Computed values

* Er₅Mg₂₄ (I4̄3m): r²SCAN second-order elastic constant C11 85.5 GPa, second-order elastic constant C12 20.9 GPa, second-order elastic constant C44 19.8 GPa
* C₈H₂₄FeGe₄N₂S₁₀ (I4̄): r2SCAN+rVV10 second-order elastic constant C11 31.9 GPa, second-order elastic constant C12 8.9 GPa, second-order elastic constant C13 15.7 GPa, second-order elastic constant C33 26.9 GPa, second-order elastic constant C44 13.0 GPa, second-order elastic constant C66 8.7 GPa
* Mg₇Zn₂ (P3̄m1): r²SCAN second-order elastic constant C11 68.5 GPa, second-order elastic constant C12 45.9 GPa, second-order elastic constant C13 20.5 GPa, second-order elastic constant C33 89.3 GPa, second-order elastic constant C44 13.4 GPa, second-order elastic constant C14 7.2 GPa